| compound | symmetry | functional | result | observed |
|---|---|---|---|---|
| orthorhombic ScAlC | Cmcm, No. 63 | r2SCAN | density 3.06 g/cm³; cohesive energy 5.45 eV/atom; states at Fermi level 0.24 per eV per atom | - |
| phenacite-type Ge3N4 | - | r2SCAN | density 5.27 g/cm³; energy above competing phases -155 meV/atom; cohesive energy 4.56 eV/atom | Ge3N4 (hexagonal): density = 5.25 g/cm³ (powder, 298 K) |
| hexagonal CsAuPo | P6_3/mmc, No. 194 | r2SCAN | density 7.55 g/cm³; energy above competing phases 28 meV/atom; cohesive energy 2.76 eV/atom; states at Fermi level 0.05 per eV per atom | - |
| hexagonal LiGeP | P6_3mc, No. 186 | rev-vdW-DF2 | density 3.28 g/cm³; energy above competing phases 44 meV/atom | - |
| hexagonal Pa2Mo3Al | P6_3/mmc, No. 194 | PBE | density 11.19 g/cm³; energy above competing phases 71 meV/atom; cohesive energy 6.13 eV/atom; states at Fermi level 1.09 per eV per atom | - |
| tetragonal Rb2MgBr4 | I4/mmm, No. 139 | r²SCAN+rVV10 | density 3.66 g/cm³; energy above competing phases 4 meV/atom; cohesive energy 3.23 eV/atom | - |
| FeB-type ZrGe | - | r2SCAN | density 7.23 g/cm³; energy above competing phases -27 meV/atom; cohesive energy 5.66 eV/atom; states at Fermi level 0.17 per eV per atom | - |
| LaSbTe | Pnma | PBE | density 6.75 g/cm³; energy above competing phases 25 meV/atom; cohesive energy 4.37 eV/atom | - |
| LaBC5 | Cmcm | r2SCAN | density 4.23 g/cm³; energy above competing phases 16 meV/atom; cohesive energy 7.14 eV/atom; states at Fermi level 0.30 per eV per atom | - |
| rhombohedral Tl2SrSb2Se5 | R3m, No. 160 | r2SCAN | density 6.31 g/cm³; cohesive energy 3.11 eV/atom | - |
| tetragonal ZrZnAl2 | P4/mmm, No. 123 | r2SCAN | density 5.23 g/cm³; cohesive energy 4.10 eV/atom; states at Fermi level 0.234 per eV per atom | - |
| triclinic (C6H2O2Cl2)(Cl2) | P-1, No. 2 | r²SCAN+D4 | density 1.94 g/cm³; energy above competing phases 310 meV/atom | - |